Calculated properties

- YSeI [No. 59]: rVV10 volume of the conventional unit cell 211.2 Å³, number of atoms in the cell 6
- tantalum niobium nitride (TaNb₂N₃) [No. 12]: DFT-r2SCAN volume of the conventional unit cell 255.7 Å³, number of atoms in the cell 24
- scandium indium selenide (ScIn₂Se₄) [No. 166]: r²SCAN+rVV10 volume of the conventional unit cell (hexagonal axes, Z = 3) 574.6 Å³
- Li2PtH6 [Fm-3m]: DFT-r2SCAN volume of the conventional unit cell (Z = 4) 299.5 Å³, volume per atom 8.320 Å³